Calculations on BaV3O8 (P21/m) with r2SCAN+DMFT on the frontier bands at 600 K, paramagnetic yield a paramagnetic band gap from DMFT on the frontier bands of 2.09 eV and a long-lived local moment from DMFT on the frontier bands of 1 μB.